Calculated properties

| Formula | Space group | Method | Remark | Result |
|---|---|---|---|---|
| BiNiO₃ (bismuth nickel oxide) | Imma, No. 74 | HSE06 hybrid DFT | another spin order may be lower | net moment 1.0 μB/formula unit |
| ScTiCoZn | P4mm, No. 99 | DFT (PBEsol) | - | net moment per formula unit 0.21 μB |